First-principles data

## ScHf3N4 [Pm-3m]
anisotropic Eliashberg theory in r2SCAN results
superconducting transition temperature from anisotropic Eliashberg theory with the r2SCAN functional: 5.6 K